r²SCAN+U predicts that LiCaNiF6 (P-31c) (at 300 K) has a grain-interior phonon thermal conductivity parallel to a at 100 nm grain size of 2.9 W/(m K), a lattice contribution to the thermal conductivity along b within one grain of size 100 nm of 2.9 W/(m K) and a lattice thermal conductivity along the c axis within a single 100 nm grain of 3.0 W/(m K).

r²SCAN+U predicts that CoAs2O4 (P42/m) (at 300 K) has a grain-interior phonon thermal conductivity parallel to a at 100 nm grain size of 2.8 W/(m K), a lattice contribution to the thermal conductivity along b within one grain of size 100 nm of 2.8 W/(m K) and a lattice thermal conductivity along the c axis within a single 100 nm grain of 5.2 W/(m K).

r²SCAN predicts that Al4CdP4Se (R3m, No. 160) (calculated at 300 K) has a grain-interior phonon thermal conductivity parallel to a at 100 nm grain size of 14 W/(m K), a lattice contribution to the thermal conductivity along b within one grain of size 100 nm of 14 W/(m K) and a lattice thermal conductivity along the c axis within a single 100 nm grain of 2.0 W/(m K).

r²SCAN+rVV10 predicts that NiK2As2 (Cmcm, No. 63) (calculated at 300 K) has a grain-interior phonon thermal conductivity parallel to a at 100 nm grain size of 0.74 W/(m K), a lattice contribution to the thermal conductivity along b within one grain of size 100 nm of 0.69 W/(m K) and a lattice thermal conductivity along the c axis within a single 100 nm grain of 1.3 W/(m K).

r²SCAN+rVV10 predicts that AgYTe2 (P-421m, No. 113) (calculated at 300 K) has a grain-interior phonon thermal conductivity parallel to a at 100 nm grain size of 0.91 W/(m K), a lattice contribution to the thermal conductivity along b within one grain of size 100 nm of 0.91 W/(m K) and a lattice thermal conductivity along the c axis within a single 100 nm grain of 0.69 W/(m K).

r²SCAN predicts that ThCu2P2 (P-3m1) (at 600 K) has a grain-interior phonon thermal conductivity parallel to a at 100 nm grain size of 3.2 W/(m K), a lattice contribution to the thermal conductivity along b within one grain of size 100 nm of 3.2 W/(m K) and a lattice thermal conductivity along the c axis within a single 100 nm grain of 1.7 W/(m K).

r²SCAN gives Sn3O4 (P42/mbc) (at 300 K) a grain-interior phonon thermal conductivity parallel to a at 100 nm grain size of 2.8 W/(m K), a lattice contribution to the thermal conductivity along b within one grain of size 100 nm of 2.8 W/(m K) and a lattice thermal conductivity along the c axis within a single 100 nm grain of 5.9 W/(m K).

r²SCAN+U predicts that AuFeO4 (I41md, No. 109) (calculated at 600 K) has a grain-interior phonon thermal conductivity parallel to a at 100 nm grain size of 4.9 W/(m K), a lattice contribution to the thermal conductivity along b within one grain of size 100 nm of 4.9 W/(m K) and a lattice thermal conductivity along the c axis within a single 100 nm grain of 5.1 W/(m K).

r²SCAN gives RhScBa3O6 (R-3c, No. 167) (calculated at 600 K) a grain-interior phonon thermal conductivity parallel to a at 100 nm grain size of 1.8 W/(m K), a lattice contribution to the thermal conductivity along b within one grain of size 100 nm of 1.8 W/(m K) and a lattice thermal conductivity along the c axis within a single 100 nm grain of 4.1 W/(m K).

r²SCAN+rVV10 predicts that InK6Te4Cl (P63mc, No. 186) (calculated at 300 K) has a grain-interior phonon thermal conductivity parallel to a at 100 nm grain size of 0.34 W/(m K), a lattice contribution to the thermal conductivity along b within one grain of size 100 nm of 0.34 W/(m K) and a lattice thermal conductivity along the c axis within a single 100 nm grain of 0.30 W/(m K).

r²SCAN predicts that Mo2InBi3O12 (C2/c, No. 15) (calculated at 300 K) has a grain-interior phonon thermal conductivity parallel to a at 100 nm grain size of 1.2 W/(m K), a lattice contribution to the thermal conductivity along b within one grain of size 100 nm of 0.94 W/(m K) and a lattice thermal conductivity along the c axis within a single 100 nm grain of 1.7 W/(m K).

r²SCAN+U predicts that VFeSbO6 (P42nm, No. 102) (calculated at 600 K) has a grain-interior phonon thermal conductivity parallel to a at 100 nm grain size of 5.0 W/(m K), a lattice contribution to the thermal conductivity along b within one grain of size 100 nm of 5.0 W/(m K) and a lattice thermal conductivity along the c axis within a single 100 nm grain of 5.3 W/(m K).

r²SCAN+U gives CoMgP4O12 (C2/c, No. 15) (calculated at 600 K) a grain-interior phonon thermal conductivity parallel to a at 100 nm grain size of 1.3 W/(m K) and a lattice thermal conductivity along the c axis within a single 100 nm grain of 1.3 W/(m K).

r²SCAN gives Sr2P2S6 (P21/c) (at 300 K) a grain-interior phonon thermal conductivity parallel to a at 100 nm grain size of 1.1 W/(m K), a lattice contribution to the thermal conductivity along b within one grain of size 100 nm of 1.1 W/(m K) and a lattice thermal conductivity along the c axis within a single 100 nm grain of 1.3 W/(m K).

r²SCAN+U gives VFeF6 (R-3, No. 148) (calculated at 300 K) a grain-interior phonon thermal conductivity parallel to a at 100 nm grain size of 5.5 W/(m K), a lattice contribution to the thermal conductivity along b within one grain of size 100 nm of 5.5 W/(m K) and a lattice thermal conductivity along the c axis within a single 100 nm grain of 7.5 W/(m K).

r²SCAN+U predicts that FeB2O4 (P-1, No. 2) (calculated at 600 K) has a grain-interior phonon thermal conductivity parallel to a at 100 nm grain size of 8.7 W/(m K), a lattice contribution to the thermal conductivity along b within one grain of size 100 nm of 4.6 W/(m K) and a lattice thermal conductivity along the c axis within a single 100 nm grain of 4.5 W/(m K).

r²SCAN gives ordered In0.25Ga0.75N (P3m1, No. 156) (calculated at 300 K) a grain-interior phonon thermal conductivity parallel to a at 100 nm grain size of 39 W/(m K), a lattice contribution to the thermal conductivity along b within one grain of size 100 nm of 39 W/(m K) and a lattice thermal conductivity along the c axis within a single 100 nm grain of 14 W/(m K).

r²SCAN+U predicts that FeNaF3 (Cmcm, No. 63) (calculated at 300 K) has a grain-interior phonon thermal conductivity parallel to a at 100 nm grain size of 2.6 W/(m K), a lattice contribution to the thermal conductivity along b within one grain of size 100 nm of 1.6 W/(m K) and a lattice thermal conductivity along the c axis within a single 100 nm grain of 2.6 W/(m K).

r²SCAN gives MgSiAsP (Cc, No. 9) (calculated at 600 K) a grain-interior phonon thermal conductivity parallel to a at 100 nm grain size of 4.4 W/(m K), a lattice contribution to the thermal conductivity along b within one grain of size 100 nm of 4.0 W/(m K) and a lattice thermal conductivity along the c axis within a single 100 nm grain of 4.1 W/(m K).

r²SCAN+rVV10 predicts that Sr2OTe (P4/nmm, No. 129) (calculated at 300 K) has a grain-interior phonon thermal conductivity parallel to a at 100 nm grain size of 4.2 W/(m K), a lattice contribution to the thermal conductivity along b within one grain of size 100 nm of 4.2 W/(m K) and a lattice thermal conductivity along the c axis within a single 100 nm grain of 2.3 W/(m K).

r²SCAN+rVV10 predicts that Ca2SnS4 (Pnma) (at 300 K) has a grain-interior phonon thermal conductivity parallel to a at 100 nm grain size of 1.5 W/(m K), a lattice contribution to the thermal conductivity along b within one grain of size 100 nm of 2.5 W/(m K) and a lattice thermal conductivity along the c axis within a single 100 nm grain of 2.6 W/(m K).

r²SCAN+U gives CoZnP2O7 (P21/c, No. 14) (calculated at 300 K) a grain-interior phonon thermal conductivity parallel to a at 100 nm grain size of 2.6 W/(m K), a lattice contribution to the thermal conductivity along b within one grain of size 100 nm of 2.3 W/(m K) and a lattice thermal conductivity along the c axis within a single 100 nm grain of 2.5 W/(m K).

r²SCAN gives CrCuSrS3 (P21/m, No. 11) (calculated at 600 K) a grain-interior phonon thermal conductivity parallel to a at 100 nm grain size of 0.79 W/(m K), a lattice contribution to the thermal conductivity along b within one grain of size 100 nm of 1.8 W/(m K) and a lattice thermal conductivity along the c axis within a single 100 nm grain of 0.99 W/(m K).

r²SCAN+rVV10 predicts that LaRbSe2 (R-3m, No. 166) (calculated at 300 K) has a grain-interior phonon thermal conductivity parallel to a at 100 nm grain size of 3.0 W/(m K), a lattice contribution to the thermal conductivity along b within one grain of size 100 nm of 3.0 W/(m K) and a lattice thermal conductivity along the c axis within a single 100 nm grain of 1.4 W/(m K).

r²SCAN gives CuAl2O4 (Cm) (at 300 K) a grain-interior phonon thermal conductivity parallel to a at 100 nm grain size of 3.5 W/(m K), a lattice contribution to the thermal conductivity along b within one grain of size 100 nm of 3.4 W/(m K) and a lattice thermal conductivity along the c axis within a single 100 nm grain of 2.5 W/(m K).

r²SCAN gives jadeite (AlNaSi2O6) (calculated at 300 K) a grain-interior phonon thermal conductivity parallel to a at 100 nm grain size of 5.0 W/(m K), a lattice contribution to the thermal conductivity along b within one grain of size 100 nm of 5.2 W/(m K) and a lattice thermal conductivity along the c axis within a single 100 nm grain of 8.3 W/(m K).

r²SCAN+U predicts that FeCuAg2O4 (P2/m, No. 10) (calculated at 600 K) has a grain-interior phonon thermal conductivity parallel to a at 100 nm grain size of 6.1 W/(m K), a lattice contribution to the thermal conductivity along b within one grain of size 100 nm of 6.2 W/(m K) and a lattice thermal conductivity along the c axis within a single 100 nm grain of 7.3 W/(m K).

r²SCAN+U predicts that FeSr2F7 (P21/c, No. 14) (calculated at 300 K) has a grain-interior phonon thermal conductivity parallel to a at 100 nm grain size of 1.5 W/(m K), a lattice contribution to the thermal conductivity along b within one grain of size 100 nm of 1.4 W/(m K) and a lattice thermal conductivity along the c axis within a single 100 nm grain of 1.5 W/(m K).

r²SCAN+rVV10 predicts that TiGeTe6 (C2/m, No. 12) (calculated at 600 K) has a grain-interior phonon thermal conductivity parallel to a at 100 nm grain size of 0.20 W/(m K), a lattice contribution to the thermal conductivity along b within one grain of size 100 nm of 1.6 W/(m K) and a lattice thermal conductivity along the c axis within a single 100 nm grain of 0.33 W/(m K).

r²SCAN gives Fe6Ga5 (C2/m) (at 300 K) (remark: metallic, and in good metals electrons carry most of the heat; the lattice part leaves out scattering by electrons, so may be too high) a grain-interior phonon thermal conductivity parallel to a at 100 nm grain size of 2.1 W/(m K), a lattice contribution to the thermal conductivity along b within one grain of size 100 nm of 1.8 W/(m K) and a lattice thermal conductivity along the c axis within a single 100 nm grain of 1.8 W/(m K).

r²SCAN predicts that Rb6Si2O7 (P21/c, No. 14) (calculated at 300 K) has a lattice contribution to the thermal conductivity along b within one grain of size 100 nm of 0.66 W/(m K) and a lattice thermal conductivity along the c axis within a single 100 nm grain of 0.61 W/(m K).

r²SCAN+rVV10 gives In2CaAs2 (R-3m, No. 166) (calculated at 300 K) a grain-interior phonon thermal conductivity parallel to a at 100 nm grain size of 3.7 W/(m K), a lattice contribution to the thermal conductivity along b within one grain of size 100 nm of 3.7 W/(m K) and a lattice thermal conductivity along the c axis within a single 100 nm grain of 3.1 W/(m K).